orthorhombic Fe4RhNi3 intermetallic (space group Pmma)
functional: PBEsol
lattice parameter along the a axis: 8.216 Å
b-axis length: 5.039 Å
lattice constant c: 4.352 Å

tetragonal VLaO4 (space group I41/amd), Al dopant on a vanadium site, substitution level 1/8
functional: r2SCAN
lattice parameter along the a axis: 7.458 Å
lattice constant c: 6.568 Å
average of the 4 shortest interatomic distances from the doping site: 1.752 Å
relative change in mean atomic volume: 0.138 %

SmSI (space group R-3m)
functional: rev-vdW-DF2
lattice parameter along the a axis: 4.580 Å
lattice constant c: 32.10 Å
theoretical density: 5.286 g/cm^3
average nearest-neighbor distance: 2.933 Å
experimental value: a = 4.547, c = 32.63 Å, density = 5.27 g/cm³ (rhombohedral, X-ray density)

tetragonal iridium silicide Ir3Si (space group I4/mcm), (001) biaxial strain, ε = +1.5%
functional: r2SCAN
lattice parameter along the a axis: 5.333 Å
lattice constant c: 7.888 Å
theoretical density: 17.90 g/cm^3
average nearest-neighbor distance: 2.473 Å
minimum first-shell distance around Si: 2.408 Å
maximum first-shell Si–neighbour separation r_max: 2.667 Å
experimental value: unstrained Ir3Si (SeTl type, I4/mcm): a = 5.222, c = 7.934 Å, density = 18.52 g/cm³